ErVO4 [I41/amd], (101) surface, ending in Er over 2 O, from the bulk band edges
functional: DFT (r2SCAN)
remark: 4f levels left out
E_vac − E_VBM: 6.17 eV

CuAu-ordered GaAlAs2 [P-4m2], As on Ga's site
functional: DD-RSH-CAM
PL FWHM (300 K, electron capture, initial charge +1): 0.22 eV

V2O3 [P-1]
functional: hybrid DFT (HSE06)
calculated E_gap: 2.62 eV
experimental value: V2O3 (phase not stated): band gap 0.66 eV (low-temperature insulating phase)

K5RbOTe2 [I4mm]
functional: DFT-PBEsol
directional harmonic mean hole mass ⟨1/m_h*⟩⁻¹: 0.651 m_e
VRH shear modulus G: 8.95 GPa
E_Hill: 22.10 GPa
maximum phonon frequency at Γ (simulation cell): 326.4 1/cm
mixing energy relative to Rb6OTe2 and K6OTe2 in the Fm-3m structure: 1.957 meV/atom
Poisson's ratio (Hill): 0.234

NaPuO2 [C2/c]
functional: r2SCAN+U
formation enthalpy: -2.80 eV atom⁻¹

Cd3Be2O5 [Cmcm]
functional: DFT (r2SCAN)
formation enthalpy: -1.71 eV atom⁻¹

YPt2B [P6222]
functional: DFT (r2SCAN)
compressive thermal stress along a per unit temperature rise in a fixed cell at room temperature: 4.1 MPa/K
compressive thermal stress along b per unit temperature rise in a fixed cell at room temperature: 4.1 MPa/K
thermal pressure slope ∂P_th/∂T along c at room temperature: 3.3 MPa/K

CaNi2As2 [P-3m1]
functional: DFT (r2SCAN)
Fermi-level density of states: 0.58 per eV per atom

BaPdPtAl5 [Imm2]
functional: DFT (r2SCAN)
Al 3p orbital occupancy per atom: 2.2
centre of gravity of the occupied Al 3p states with respect to the Fermi energy: -3.24 eV

Rb2KGaCl6 [P-3m1]
functional: r2SCAN+rVV10
volume: 32.0 Å^3/atom

GaN with a Nb0.7Hf0.3O2.35 overlayer
functional: r2SCAN with hybrid band edges
remark: a learned potential made the glass; this method failed a lab check: barrier for electrons
conduction band offset (CBO, Nb0.7Hf0.3O2.35 relative to GaN): 0.876 eV

WAl3 [C2/m]
functional: DFT (r2SCAN)
real part of the dielectric function at 633 nm: 21
imaginary permittivity ε″ at 633 nm: 18

Ba2SrWO6 [R-3], Ba 3d core level, reference: barium, in space group 229
functional: DFT (r2SCAN)
binding energy E_B (E_VBM = 0): 778.27 eV
XPS chemical shift: -2.23 eV
ΔBE (initial-state contribution): -4.06 eV
final-state contribution to the core-level shift: 1.84 eV

K2Li2ThS4 [C2/m], (010) surface, 4.1 Å film
functional: DFT-PBEsol
E_vac − E_CBM: 2.04 eV

Ta3Sb(PO4)6 [R3], mobile holes (h⁺)
functional: HSE06 + SOC
remark: The holes are so heavy that they may hop rather than move in bands, which the calculation assumes
thermoelectric power at 900 K and a carrier density of 1e+18 cm⁻³: 721 μV/K
thermoelectric power at 900 K and a carrier density of 1e+19 cm⁻³: 522 μV/K
thermoelectric power at 900 K and a carrier density of 1e+20 cm⁻³: 322 μV/K
thermoelectric power at 900 K and a carrier density of 1e+21 cm⁻³: 102 μV/K

LiNi3AlO5 [Cm]
functional: r2SCAN+U
largest site-resolved magnetic moment: 1.66 μ_B
magnetization: 0.00 T
energy of the lowest non-ferromagnetic order relative to the ferromagnetic state: -64 meV per magnetic atom